NiIr2F9 (P321) / r2SCAN+U / constant-volume heat capacity at 50 K: 50 J/(mol K) / constant-volume heat capacity at 100 K: 122 J/(mol K) / constant-volume heat capacity at 200 K: 208 J/(mol K) / constant-volume heat capacity at 298 K: 247 J/(mol K) / constant-volume heat capacity at 600 K: 283 J/(mol K) / constant-volume heat capacity at 1000 K: 294 J/(mol K)
Gd2GeO5 (Pnma) / r²SCAN / constant-volume heat capacity at 50 K: 26.4 J/(mol K) / constant-volume heat capacity at 100 K: 68.0 J/(mol K) / constant-volume heat capacity at 200 K: 125.6 J/(mol K) / constant-volume heat capacity at 298 K: 156.0 J/(mol K) / constant-volume heat capacity at 600 K: 185.6 J/(mol K) / constant-volume heat capacity at 1000 K: 194.4 J/(mol K)
beta-gallium(II) sulfide (GaS) (P63/mmc) / r2SCAN+rVV10 / constant-volume heat capacity at 50 K: 10.8 J/(mol K) / constant-volume heat capacity at 100 K: 24.4 J/(mol K) / constant-volume heat capacity at 200 K: 39.4 J/(mol K) / constant-volume heat capacity at 298 K: 44.6 J/(mol K) / constant-volume heat capacity at 600 K: 48.4 J/(mol K) / constant-volume heat capacity at 1000 K: 49.4 J/(mol K) [observed: heat capacity = 46 J/(mol K) (298.15 K)]
Co3 O12 P3 Sr1 (Imma) / r2SCAN+U / constant-volume heat capacity at 50 K: 42 J/(mol K) / constant-volume heat capacity at 100 K: 129 J/(mol K) / constant-volume heat capacity at 200 K: 249 J/(mol K) / constant-volume heat capacity at 298 K: 319 J/(mol K) / constant-volume heat capacity at 600 K: 416 J/(mol K) / constant-volume heat capacity at 1000 K: 450 J/(mol K)
B2 Dy2 Na2 O10 Te1 (P21/c) / r²SCAN / constant-volume heat capacity at 50 K: 49 J/(mol K) / constant-volume heat capacity at 100 K: 131 J/(mol K) / constant-volume heat capacity at 200 K: 238 J/(mol K) / constant-volume heat capacity at 298 K: 298 J/(mol K) / constant-volume heat capacity at 600 K: 376 J/(mol K) / constant-volume heat capacity at 1000 K: 403 J/(mol K)
copper uranate (CuUO4) (P21/c) / r²SCAN / constant-volume heat capacity at 50 K: 22.8 J/(mol K) / constant-volume heat capacity at 100 K: 57.0 J/(mol K) / constant-volume heat capacity at 200 K: 99.6 J/(mol K) / constant-volume heat capacity at 298 K: 120.0 J/(mol K) / constant-volume heat capacity at 600 K: 140.4 J/(mol K) / constant-volume heat capacity at 1000 K: 146.4 J/(mol K)
Ag1 Se1 Te1 Y1 (Cmm2) / r2SCAN+rVV10 / constant-volume heat capacity at 50 K: 50.0 J/(mol K) / constant-volume heat capacity at 100 K: 80.0 J/(mol K) / constant-volume heat capacity at 200 K: 94.0 J/(mol K) / constant-volume heat capacity at 298 K: 97.2 J/(mol K) / constant-volume heat capacity at 600 K: 99.2 J/(mol K) / constant-volume heat capacity at 1000 K: 99.6 J/(mol K)
K2AuBi (Cmcm) / r2SCAN+rVV10 / constant-volume heat capacity at 50 K: 63.2 J/(mol K) / constant-volume heat capacity at 100 K: 87.2 J/(mol K) / constant-volume heat capacity at 200 K: 96.4 J/(mol K) / constant-volume heat capacity at 298 K: 98.0 J/(mol K) / constant-volume heat capacity at 600 K: 99.2 J/(mol K) / constant-volume heat capacity at 1000 K: 99.6 J/(mol K)